Calculated properties

DFT-r2SCAN gives MgCr3(SO4)6 [R3] an enthalpy of formation of -1.74 eV per atom.

DFT-r2SCAN predicts that tetragonal VFePd₂ [No. 123] has an enthalpy of formation of -0.24 eV per atom.

DFT-PBEsol predicts that monoclinic RuNi₂Cu₅ [No. 12] has an enthalpy of formation of 0.14 eV per atom.

PET-MAD-S 1.6+D3(BJ) (machine-learned potential) gives CaAgTeCl [R-3m] an enthalpy of formation of -1.55 eV per atom.

DFT-r2SCAN gives tetragonal Li₂AuSn₂ [No. 141] an enthalpy of formation of -0.47 eV per atom.

DFT (LDA) gives hexagonal AgScGa [No. 194] (remark: doubtful: it includes the strain energy of another functional's geometry) an enthalpy of formation of -0.39 eV per atom.

DFT (LDA) gives C18H12CuS12 [P-1] (remark: doubtful: it includes the strain energy of another functional's geometry) an enthalpy of formation of 0.09 eV per atom.

r2SCAN+U gives Zn2CrSbO6 [P21/m] an enthalpy of formation of -1.81 eV per atom.